DFT results

[RPBE] ZrHfSiGe (Pm): unit cell volume = 148.4 Å³, number of formula units Z = 2
[HSE06+D3] La2Bi2O4I3Br (#107): unit cell volume = 604.1 Å³, number of formula units Z = 2
[PET-OMat-S (machine-learned potential)] Ga2Sb2PAs3 (#8): unit cell volume = 405.0 Å³, number of formula units Z = 2, volume per atom = 25.31 Å³
[DFT-PBE] LaTaO4 (#65): unit cell volume = 180.5 Å³, number of atoms in the cell = 12, volume per atom = 15.04 Å³
[r2SCAN+D4] (HF)3(NF3) (R3): unit cell volume (hexagonal axes) = 343.2 Å³, number of formula units Z = 3
[DFT-PBEsol] NaHSe (P21/m): unit cell volume = 112.7 Å³, number of atoms in the cell = 6
[DFT-PBEsol] ordered Y2Se2.5S0.5 (#2): unit cell volume = 270.9 Å³, number of atoms in the cell = 10
[DFT-PBEsol] SrCO3 (#160): unit cell volume (hexagonal axes) = 189.6 Å³, number of atoms in the cell = 15